Formula, Symmetry, Functional, HSE06+SOC band gap [eV], HSE06 spin splitting at the valence band maximum [meV], HSE06 k-linear spin-splitting coefficient at the VBM [eV Å], Proportion of Rashba-type spin texture at the VB edge calculated with HSE06 [%], HSE06 share of the spin texture along one axis near the VBM [%], Overall single-axis fraction of the VBM spin texture (HSE06) [%]
orthorhombic BiCdSrCs2As, #26, HSE06 with spin-orbit coupling, 0.42, 112, 2.69, 51, 100, 100